Calculated properties

r2SCAN+rVV10 run on orthorhombic Sr3Sn2O7(100) on a cubic AgCl(100) substrate finished: work of separation = 1.04 J/m², shortest distance across = 2.39 Å, interface dipole = -2.48 eV
r2SCAN+rVV10 run on cubic ZnSe2(110) on a cubic HfO2(110) substrate finished: work of separation = 1.05 J/m², shortest distance across = 1.91 Å, interface dipole = 1.64 eV
r2SCAN+rVV10 run on Cmcm Pd3Te2(110) on Pmn21 AgCd2GaS4(010) (remark: this method failed a lab check: work of separation) finished: work of separation = 0.976 J/m²
r2SCAN+rVV10 run on I41/amd MoB(001) on F-43m SiGe(110), fit 2 (remark: this method failed a lab check: work of separation) finished: work of separation = 2.57 J/m²
r2SCAN+rVV10 run on tetragonal CaZnF4(001) on a tetragonal WO3(001) substrate finished: work of separation = 0.453 J/m², shortest distance across = 2.44 Å, interface dipole = 0.622 eV
r2SCAN+rVV10 run on Fm-3m BaF2(111) on Pnma SrV2O6(100) finished: work of separation = 0.150 J/m², shortest distance across = 2.68 Å, interface dipole = 0.0996 eV
r2SCAN+rVV10 run on tetragonal Zr9S2(110) on a cubic LaMg(110) substrate finished: work of separation = 2.26 J/m², shortest distance across = 2.82 Å, contact potential = 0.182 eV
r2SCAN+rVV10 run on hexagonal Pt2Ge(10-11) on a hexagonal La(0001) substrate finished: work of separation = 3.80 J/m², shortest distance across = 2.77 Å, contact potential = 1.75 eV